Computed values

When the zirconium titanium selenide Zr₃TiSe₈ in #25 is calculated with PBE+U, the unit cell volume (12 atoms) is 286.8 Å³ and the volume per atom is 23.90 Å³.
When Zr₂Mn₃Al intermetallic in #12 is calculated with r2SCAN, the unit cell volume is 203.3 Å³ and the number of atoms in the cell is 12.
We ran PBE on Ga₂Al₃Sb₂As₃ in #8 and found that its unit cell volume (20 atoms) is 522.5 Å³.
When the scandium hafnium arsenide Sc₂HfAs₃ in #139 is calculated with r2SCAN, the unit cell volume is 241.7 Å³ and the number of atoms in the cell is 12.
We ran PET-OMat-S (machine-learned potential) on Ta₂Nb₂CN in #44 and found that its unit cell volume (12 atoms) is 168.5 Å³.
We ran r2SCAN on TiWB2 in I41md and found that its unit cell volume (Z = 4) is 163.8 Å³ and its volume per atom is 10.24 Å³.
When Mg2ThS4 in Cmmm is calculated with SevenNet-l3i5 (machine-learned potential), the unit cell volume (14 atoms) is 321.6 Å³ and the volume per atom is 22.97 Å³.
We ran r2SCAN on Ti₃Ni₃GeSi₂ in #189 and found that its unit cell volume (9 atoms) is 119.1 Å³.
When the zirconium niobium carbide Zr₂NbC₃ in #164 is calculated with r²SCAN+D3(BJ), the unit cell volume (Z = 1) is 73.63 Å³.
We ran PET-OMat-S (machine-learned potential) on Mg₃Y₆Al₂In intermetallic in #71 and found that its unit cell volume is 611.4 Å³ and its number of formula units Z is 2.
When LaSiBO₅ in #14 is calculated with HSE06, the unit cell volume is 372.2 Å³ and the number of formula units Z is 4.
When Ni₃InAl₂ intermetallic in #123 is calculated with MACE-MPA-0 (machine-learned potential), the unit cell volume is 78.96 Å³ and the number of atoms in the cell is 6.
When PtAg3 in P4/mmm is calculated with r2SCAN, the unit cell volume (4 atoms) is 66.50 Å³.
We ran MACE-MPA-0 (machine-learned potential) on the molybdenum aluminum selenide Mo₄AlSe₈ in #216 and found that its unit cell volume (Z = 4) is 1083 Å³.
When LuFeSi in Pnma is calculated with HSE06, the unit cell volume (Z = 4) is 188.6 Å³.
We ran LDA on CaCd2ZnSe4 in R3m and found that its unit cell volume (hexagonal axes, 24 atoms) is 656.5 Å³.